Task: estimate the r2SCAN result for TaW3Mo8 (space group Immm).
Answer: absorption of a small sphere in water (400 to 700 nm) 9.4 μm²/μm³ and absorption of a small sphere in water (700 to 1350 nm) 4.4 μm²/μm³

Q: What does r2SCAN give for Fe3Sn2Ge (space group P6/mmm, hexagonal)?
A: The absorption of a small sphere in water (400 to 700 nm) is 20 μm²/μm³ and the absorption of a small sphere in water (700 to 1350 nm) is 5.7 μm²/μm³.

Task: estimate the r2SCAN result for ZrNiRuGa (space group F-43m, cubic).
Answer: absorption of a small sphere in water (400 to 700 nm) 11 μm²/μm³ and absorption of a small sphere in water (700 to 1350 nm) 5.5 μm²/μm³

Task: estimate the r2SCAN result for Ca2InBiN (space group P4/mmm, tetragonal).
Answer: absorption of a small sphere in water (400 to 700 nm) 14 μm²/μm³ and absorption of a small sphere in water (700 to 1350 nm) 6.0 μm²/μm³

Q: What does r2SCAN give for Y3RhIr2In2Sn (space group Amm2, orthorhombic)?
A: The absorption of a small sphere in water (400 to 700 nm) is 15 μm²/μm³ and the absorption of a small sphere in water (700 to 1350 nm) is 6.5 μm²/μm³.

Task: estimate the r2SCAN result for LaPd2B2C (space group I4/mmm, tetragonal).
Answer: absorption of a small sphere in water (400 to 700 nm) 15 μm²/μm³ and absorption of a small sphere in water (700 to 1350 nm) 13 μm²/μm³

Q: What does r2SCAN give for Ti3Ga2N (space group P4132, cubic)?
A: The absorption of a small sphere in water (400 to 700 nm) is 12 μm²/μm³ and the absorption of a small sphere in water (700 to 1350 nm) is 6.1 μm²/μm³.

Q: What does r2SCAN give for Hf3Rh2CuAl3 (space group P-62m, hexagonal)?
A: The absorption of a small sphere in water (400 to 700 nm) is 13 μm²/μm³ and the absorption of a small sphere in water (700 to 1350 nm) is 3.5 μm²/μm³.

Task: estimate the r²SCAN+rVV10 result for BiScS2 (space group C2/c, monoclinic).
Answer: absorption of a small sphere in water (400 to 700 nm) 14 μm²/μm³ and absorption of a small sphere in water (700 to 1350 nm) 13 μm²/μm³

Task: estimate the r2SCAN result for LaPdPt3B (space group P6/mmm, hexagonal).
Answer: absorption of a small sphere in water (400 to 700 nm) 14 μm²/μm³ and absorption of a small sphere in water (700 to 1350 nm) 4.5 μm²/μm³

Q: What does r²SCAN+U give for CrRuO4 (space group I41md, tetragonal)?
A: The absorption of a small sphere in water (400 to 700 nm) is 13 μm²/μm³ and the absorption of a small sphere in water (700 to 1350 nm) is 6.8 μm²/μm³.

Q: What does r2SCAN give for BaPtZn (space group P63/mmc, hexagonal)?
A: The absorption of a small sphere in water (400 to 700 nm) is 20 μm²/μm³ and the absorption of a small sphere in water (700 to 1350 nm) is 8.0 μm²/μm³.

Q: What does r2SCAN give for PdCu2 (space group C2/m, monoclinic)?
A: The absorption of a small sphere in water (400 to 700 nm) is 20 μm²/μm³ and the absorption of a small sphere in water (700 to 1350 nm) is 5.0 μm²/μm³.

Q: What does r2SCAN give for CaSc4Pt5 (space group P4/mmm, tetragonal)?
A: The absorption of a small sphere in water (400 to 700 nm) is 35 μm²/μm³ and the absorption of a small sphere in water (700 to 1350 nm) is 4.5 μm²/μm³.

Task: estimate the r2SCAN result for MgNi4P2 (space group P42/mnm).
Answer: absorption of a small sphere in water (400 to 700 nm) 22 μm²/μm³ and absorption of a small sphere in water (700 to 1350 nm) 4.7 μm²/μm³

Task: estimate the r2SCAN result for Zn8Al (space group I4/mmm).
Answer: absorption of a small sphere in water (400 to 700 nm) 7.5 μm²/μm³ and absorption of a small sphere in water (700 to 1350 nm) 0.28 μm²/μm³